Simulation summary

DFT (r2SCAN) gives SrAuZnGa2 (#119) an ε_2^inter(0.5 eV) of 56, an ε_2^inter(0.75 eV) of 32, an ε_2^inter(1 eV) of 17, an ε_2^inter(1.25 eV) of 16, an ε_2^inter(1.5 eV) of 15 and an ε_2^inter(2 eV) of 14. DFT (r2SCAN) gives Ag3Mg2SnS6 (#12) an ε_2^inter(3 eV) of 3.8 and an ε_2^inter(5 eV) of 8.7. DFT (r2SCAN) predicts that V4Mo3Pt (P4/mmm) has an ε_2^inter(3 eV) of 23 and an ε_2^inter(5 eV) of 11. DFT (r2SCAN) gives Sc5NbRu6 (#71) an ε_2^inter(3 eV) of 18 and an ε_2^inter(5 eV) of 14. r2SCAN+rVV10 gives Nb2CTeSe (#156) an ε_2^inter(0.5 eV) of 55, an ε_2^inter(0.75 eV) of 37, an ε_2^inter(1 eV) of 24, an ε_2^inter(1.25 eV) of 24, an ε_2^inter(1.5 eV) of 19 and an ε_2^inter(2 eV) of 13. DFT (r2SCAN) predicts that Li5Pd6Sn (#65) has an ε_2^inter(0.5 eV) of 89, an ε_2^inter(0.75 eV) of 55, an ε_2^inter(1 eV) of 34, an ε_2^inter(1.25 eV) of 28, an ε_2^inter(1.5 eV) of 19 and an ε_2^inter(2 eV) of 14. DFT (r2SCAN) predicts that Ca3Pd4Ga7 (#12) has an ε_2^inter(0.5 eV) of 96, an ε_2^inter(0.75 eV) of 69, an ε_2^inter(1 eV) of 48, an ε_2^inter(1.25 eV) of 33, an ε_2^inter(1.5 eV) of 26 and an ε_2^inter(2 eV) of 19. DFT (r2SCAN) predicts that Y3RhPt2GaSn2 (#38) has an ε_2^inter(0.5 eV) of 21, an ε_2^inter(0.75 eV) of 14, an ε_2^inter(1 eV) of 14, an ε_2^inter(1.25 eV) of 16, an ε_2^inter(1.5 eV) of 17 and an ε_2^inter(2 eV) of 17. r2SCAN+rVV10 gives C10H8Br4Cu2S8 (#14) an ε_2^inter(3 eV) of 2.6 and an ε_2^inter(5 eV) of 2.3. DFT (r2SCAN) predicts that HfNbAs (#62) has an ε_2^inter(3 eV) of 15 and an ε_2^inter(5 eV) of 12. DFT (r2SCAN) predicts that Sc11Rh4Al9 (#65) has an ε_2^inter(3 eV) of 13 and an ε_2^inter(5 eV) of 9.2. DFT (r2SCAN) predicts that HfPd6Pt5 (#71) has an ε_2^inter(3 eV) of 13 and an ε_2^inter(5 eV) of 6.3. DFT (r2SCAN) predicts that PdAg8 (#139) has an ε_2^inter(3 eV) of 3.7 and an ε_2^inter(5 eV) of 4.2. DFT (r2SCAN) predicts that ScTi2W (#123) has an ε_2^inter(3 eV) of 15 and an ε_2^inter(5 eV) of 10. DFT (r2SCAN) gives ZrRh6In5 (#65) an ε_2^inter(0.5 eV) of 33, an ε_2^inter(0.75 eV) of 23, an ε_2^inter(1 eV) of 26, an ε_2^inter(1.25 eV) of 25, an ε_2^inter(1.5 eV) of 20 and an ε_2^inter(2 eV) of 19. DFT (r2SCAN) gives Y3ZrAl8 (#160) an ε_2^inter(0.5 eV) of 39, an ε_2^inter(0.75 eV) of 35, an ε_2^inter(1 eV) of 30, an ε_2^inter(1.25 eV) of 28, an ε_2^inter(1.5 eV) of 35 and an ε_2^inter(2 eV) of 36.